First-principles data

| crystal | space group | method | result |
|---|---|---|---|
| Ba5ZnI4 | I4/m | r2SCAN+rVV10 | mean net atomic charge of Ba from Bader analysis 1.17 e; mean net atomic charge of Zn from Bader analysis -1.83 e; mean net atomic charge of I from Bader analysis -1.00 e |
| Mn3GeCl8 | R-3m | r2SCAN+U+rVV10 | mean net atomic charge of Mn from Bader analysis 1.45 e; mean net atomic charge of Ge from Bader analysis 1.17 e; mean net atomic charge of Cl from Bader analysis -0.69 e |
| BaZnGa | Cmce | r2SCAN | mean net atomic charge of Ba from Bader analysis 1.20 e; mean net atomic charge of Zn from Bader analysis -0.47 e; mean net atomic charge of Ga from Bader analysis -0.73 e |
| Ag5AsSe4 | P1 | r2SCAN+rVV10 | mean net atomic charge of Ag from Bader analysis 0.29 e; mean net atomic charge of As from Bader analysis 0.54 e; mean net atomic charge of Se from Bader analysis -0.49 e |
| La3RhPt2In3 | P-62m | r2SCAN | mean net atomic charge of La from Bader analysis 1.49 e; mean net atomic charge of Rh from Bader analysis -1.21 e; mean net atomic charge of Pt from Bader analysis -1.62 e; mean net atomic charge of In from Bader analysis -0.01 e |
| CaYGa2 | Fm-3m | r2SCAN | mean net atomic charge of Ca from Bader analysis 1.29 e; mean net atomic charge of Y from Bader analysis 1.49 e; mean net atomic charge of Ga from Bader analysis -1.39 e |
| Y5Au2 | C2/c | r2SCAN | mean net atomic charge of Y from Bader analysis 1.23 e; mean net atomic charge of Au from Bader analysis -3.07 e |
| RbAsP2O8 | P-3 | r2SCAN | mean net atomic charge of Rb from Bader analysis 0.91 e; mean net atomic charge of As from Bader analysis 3.06 e; mean net atomic charge of P from Bader analysis 3.88 e; mean net atomic charge of O from Bader analysis -1.47 e |
| CaAg5Al7 | Imm2 | r2SCAN | mean net atomic charge of Ca from Bader analysis 1.36 e; mean net atomic charge of Ag from Bader analysis -1.16 e; mean net atomic charge of Al from Bader analysis 0.64 e |
| TlTi5Se8 | C2/m | r2SCAN | mean net atomic charge of Tl from Bader analysis 0.66 e; mean net atomic charge of Ti from Bader analysis 1.58 e; mean net atomic charge of Se from Bader analysis -1.07 e |
| K2TeO4 | Fddd | r2SCAN | mean net atomic charge of K from Bader analysis 0.88 e; mean net atomic charge of Te from Bader analysis 3.12 e; mean net atomic charge of O from Bader analysis -1.22 e |
| Sr3Mg4Ga4 | Immm | r2SCAN | mean net atomic charge of Sr from Bader analysis 1.32 e; mean net atomic charge of Mg from Bader analysis 1.19 e; mean net atomic charge of Ga from Bader analysis -2.18 e |
| Zr2CoGa3 | P63/mmc | r2SCAN | mean net atomic charge of Zr from Bader analysis 1.21 e; mean net atomic charge of Co from Bader analysis -0.59 e; mean net atomic charge of Ga from Bader analysis -0.61 e |
| C4H6NiO6 | P21/c | r2SCAN+U+rVV10 | mean net atomic charge of Ni from Bader analysis 1.40 e; mean net atomic charge of H from Bader analysis 0.28 e; mean net atomic charge of C from Bader analysis 1.09 e; mean net atomic charge of O from Bader analysis -1.24 e |
| TaNiRh2 | P4/mmm | r2SCAN | mean net atomic charge of Ta from Bader analysis 1.53 e; mean net atomic charge of Ni from Bader analysis -0.16 e; mean net atomic charge of Rh from Bader analysis -0.69 e |
| Pd3AgB | Pm-3m | r2SCAN | mean net atomic charge of Pd from Bader analysis -0.09 e; mean net atomic charge of Ag from Bader analysis 0.15 e; mean net atomic charge of B from Bader analysis 0.13 e |